With r2SCAN, we obtain for HfTaMnFe [F-43m] an electrons per atom (filled shells, Fe 3d) of 6.9 and a band centre from the Fermi level (filled shells, Fe 3d) of -2.21 eV. With r2SCAN+U, we obtain for cuprous chromite (CuCrO2) [C2/m] an electrons per atom (filled shells, Cu 3d) of 9.6, a band centre from the valence band top (filled shells, Cu 3d) of -1.59 eV, an electrons per atom (filled shells, Cr 3d) of 4.1, a band centre from the valence band top (filled shells, Cr 3d) of -3.00 eV, an electrons per atom (filled shells, O 2p) of 5.1 and a band centre from the valence band top (filled shells, O 2p) of -4.89 eV. Calculations on CaMgAmNbO6 [Pc] with r2SCAN yield an electrons per atom (filled shells, O 2p) of 5.0 and a band centre from the valence band top (filled shells, O 2p) of -3.79 eV. Calculations on ScHfZnIn [P4mm] with r2SCAN yield an electrons per atom (filled shells, Sc 3d) of 2.0, a band centre from the Fermi level (filled shells, Sc 3d) of -1.59 eV, an electrons per atom (filled shells, Hf 5d) of 3.4, a band centre from the Fermi level (filled shells, Hf 5d) of -1.91 eV, an electrons per atom (filled shells, Zn 3d) of 9.9 and a band centre from the Fermi level (filled shells, Zn 3d) of -7.35 eV. Calculations on Zr4AlAs [P4/mcc] with r2SCAN yield an electrons per atom (filled shells, As 4p) of 3.6 and a band centre from the Fermi level (filled shells, As 4p) of -4.10 eV. With r2SCAN, we obtain for La4Mg7Sn6 [C2/m] an electrons per atom (filled shells, Sn 5p) of 3.7 and a band centre from the Fermi level (filled shells, Sn 5p) of -2.24 eV. Calculations on Ba13Nb14O42 [P-1] with r2SCAN yield an electrons per atom (filled shells, Ba 5p) of 5.9, a band centre from the Fermi level (filled shells, Ba 5p) of -13.79 eV, an electrons per atom (filled shells, Nb 4d) of 2.9, a band centre from the Fermi level (filled shells, Nb 4d) of -5.25 eV, an electrons per atom (filled shells, O 2p) of 5.0 and a band centre from the Fermi level (filled shells, O 2p) of -5.55 eV. Calculations on Ba2Sr2Ca3 [P-1] with r2SCAN yield an electrons per atom (filled shells, Ba 5p) of 6.0 and a band centre from the Fermi level (filled shells, Ba 5p) of -14.48 eV. With r2SCAN+rVV10, we obtain for β-selenium(IV) oxide [Pmc21] an electrons per atom (filled shells, Se 4p) of 2.1, a band centre from the valence band top (filled shells, Se 4p) of -4.85 eV, an electrons per atom (filled shells, O 2p) of 4.7 and a band centre from the valence band top (filled shells, O 2p) of -2.62 eV. Calculations on Rb3LaV2O8 [P21/m] with r2SCAN yield an electrons per atom (filled shells, Rb 4p) of 6.0, a band centre from the valence band top (filled shells, Rb 4p) of -8.72 eV, an electrons per atom (filled shells, La 5d) of 1.1, a band centre from the valence band top (filled shells, La 5d) of -2.31 eV, an electrons per atom (filled shells, La 4f) of 0.2 and a band centre from the valence band top (filled shells, La 4f) of -1.37 eV. Calculations on In3Ga2F9 [R-3c] with r2SCAN yield an electrons per atom (filled shells, Ga 4p) of 0.6, a band centre from the valence band top (filled shells, Ga 4p) of -5.29 eV, an electrons per atom (filled shells, F 2p) of 5.6 and a band centre from the valence band top (filled shells, F 2p) of -4.02 eV. With r2SCAN+U, we obtain for Ba5Y8Mn4O21 [I4/m] an electrons per atom (filled shells, O 2p) of 5.1 and a band centre from the valence band top (filled shells, O 2p) of -3.33 eV. Calculations on Ba3YFe2O8 [P-3m1] with r2SCAN+U yield an electrons per atom (filled shells, Ba 5p) of 5.9, a band centre from the Fermi level (filled shells, Ba 5p) of -11.41 eV, an electrons per atom (filled shells, Y 4d) of 1.3, a band centre from the Fermi level (filled shells, Y 4d) of -3.08 eV, an electrons per atom (filled shells, Fe 3d) of 5.7 and a band centre from the Fermi level (filled shells, Fe 3d) of -4.97 eV. Calculations on La6Ag5Al [Cmmm] with r2SCAN yield an electrons per atom (filled shells, Al 3p) of 2.2 and a band centre from the Fermi level (filled shells, Al 3p) of -1.38 eV. With r2SCAN, we obtain for Zr2CoPdCu [P21/m] an electrons per atom (filled shells, Zr 4d) of 3.1, a band centre from the Fermi level (filled shells, Zr 4d) of -2.39 eV, an electrons per atom (filled shells, Co 3d) of 7.9, a band centre from the Fermi level (filled shells, Co 3d) of -2.18 eV, an electrons per atom (filled shells, Pd 4d) of 9.2 and a band centre from the Fermi level (filled shells, Pd 4d) of -4.01 eV. With r2SCAN+U, we obtain for CaMg14CoO16 [Pmmm] an electrons per atom (filled shells, Co 3d) of 7.2, a band centre from the valence band top (filled shells, Co 3d) of -2.40 eV, an electrons per atom (filled shells, O 2p) of 5.5 and a band centre from the valence band top (filled shells, O 2p) of -2.88 eV. Calculations on Sr2La3Sn4 [P21/c] with r2SCAN yield an electrons per atom (filled shells, La 5d) of 2.1, a band centre from the Fermi level (filled shells, La 5d) of -1.92 eV, an electrons per atom (filled shells, La 4f) of 0.1, a band centre from the Fermi level (filled shells, La 4f) of -1.28 eV, an electrons per atom (filled shells, Sn 5s) of 1.5 and a band centre from the Fermi level (filled shells, Sn 5s) of -7.11 eV. With r2SCAN, we obtain for Ni3PtSi4 [Pm] an electrons per atom (filled shells, Ni 3d) of 8.9, a band centre from the Fermi level (filled shells, Ni 3d) of -3.02 eV, an electrons per atom (filled shells, Pt 5d) of 8.9, a band centre from the Fermi level (filled shells, Pt 5d) of -5.19 eV, an electrons per atom (filled shells, Si 3p) of 2.9 and a band centre from the Fermi level (filled shells, Si 3p) of -4.86 eV. Calculations on CaAlIrO6 [P-31c] with r2SCAN yield an electrons per atom (filled shells, Al 3p) of 0.6, a band centre from the Fermi level (filled shells, Al 3p) of -4.55 eV, an electrons per atom (filled shells, Ir 5d) of 5.9, a band centre from the Fermi level (filled shells, Ir 5d) of -5.55 eV, an electrons per atom (filled shells, O 2p) of 4.9 and a band centre from the Fermi level (filled shells, O 2p) of -3.08 eV. Calculations on C10H16CoN2O4S4 [P21/c] with r2SCAN+rVV10 yield an electrons per atom (filled shells, C 2p) of 2.7, a band centre from the valence band top (filled shells, C 2p) of -6.03 eV, an electrons per atom (filled shells, O 2p) of 4.6, a band centre from the valence band top (filled shells, O 2p) of -4.91 eV, an electrons per atom (filled shells, S 3p) of 4.0 and a band centre from the valence band top (filled shells, S 3p) of -3.59 eV. With r2SCAN, we obtain for MnAl6Si2 [P-62m] an electrons per atom (filled shells, Mn 3d) of 6.2, a band centre from the Fermi level (filled shells, Mn 3d) of -1.71 eV, an electrons per atom (filled shells, Al 3p) of 2.0, a band centre from the Fermi level (filled shells, Al 3p) of -4.52 eV, an electrons per atom (filled shells, Si 3p) of 3.0 and a band centre from the Fermi level (filled shells, Si 3p) of -3.67 eV. With r2SCAN, we obtain for Ti3In [Pm-3n] an electrons per atom (filled shells, Ti 3d) of 2.9, a band centre from the Fermi level (filled shells, Ti 3d) of -1.23 eV, an electrons per atom (filled shells, In 5s) of 1.2, a band centre from the Fermi level (filled shells, In 5s) of -6.43 eV, an electrons per atom (filled shells, In 5p) of 2.9 and a band centre from the Fermi level (filled shells, In 5p) of -2.45 eV. Calculations on Rb3LaAc2O6 [C2/m] with r2SCAN yield an electrons per atom (filled shells, Rb 4p) of 5.9, a band centre from the valence band top (filled shells, Rb 4p) of -10.26 eV, an electrons per atom (filled shells, La 5d) of 1.2, a band centre from the valence band top (filled shells, La 5d) of -1.45 eV, an electrons per atom (filled shells, La 4f) of 0.2 and a band centre from the valence band top (filled shells, La 4f) of -0.68 eV. Calculations on TlAgZrSe3 [P21/m] with r2SCAN+rVV10 yield an electrons per atom (filled shells, Se 4p) of 4.6 and a band centre from the valence band top (filled shells, Se 4p) of -2.63 eV.